DFT results

| crystal | space group | method | remark | magnetic moment [μB per formula unit] |
|---|---|---|---|---|
| LaAlSi | I41md, tetragonal | PBEsol | - | 0.00 |
| BaTa2S4 | Pmm2, orthorhombic | r2SCAN+rVV10 | - | 0.00 |
| Fe6PtAl | R-3m | r2SCAN | - | 16.62 |
| C4H24Cl2N8NiO8S4 | P-1, triclinic | rVV10 | another spin order may be lower | 2.00 |
| Cd3Sn | Pmmn | r2SCAN | - | 0.00 |
| Zr2VMo | R-3m | r2SCAN | - | 0.00 |
| Ga4Te3Se3 | P1, triclinic | r2SCAN+rVV10 | - | 0.00 |
| Cu8Cr4Ge7O24 | P2/m, monoclinic | r2SCAN+U | - | 0.00 |
| ThSe3 | Pnma, orthorhombic | r2SCAN | - | 0.00 |
| IrTeI | F-43m, cubic | r2SCAN+rVV10 | - | 0.00 |
| Mn2CoCd | F-43m | MVS | not the ground state | 8.71 |
| CuCdSi3As5 | Pna21, orthorhombic | r2SCAN+rVV10 | - | 0.00 |
| Fe3GaAsTe3 | P-3m1, trigonal | r2SCAN | the magnetic order is undecided | 7.24 |
| Bi3GaO6 | Cmc21, orthorhombic | HSE06 | - | 0.00 |
| BaGaSn | I41md, tetragonal | r2SCAN | - | 0.00 |
| YMnFeO4 | P2/m | r2SCAN | - | 0.00 |
| MnFe2In | Fm-3m, cubic | PBEsol | not the ground state | 6.37 |
| Hf6ZrTiP2 | P4/mmm, tetragonal | HSE06 | another spin order may be lower | 2.19 |
| CaNbN2 | I41/amd, tetragonal | r2SCAN | - | 0.00 |
| TaW3Ir4Pt4 | Amm2, orthorhombic | r2SCAN | - | 0.00 |
| AcAlCl6 | C2, monoclinic | r2SCAN+rVV10 | - | 0.00 |
| AgFeO3 | Cmcm, orthorhombic | r2SCAN+U | - | 0.00 |
| RbYS2 | R3m | HSE06 | - | 0.00 |
| CaY15Pt16P16 | Fmm2, orthorhombic | r2SCAN | - | 0.00 |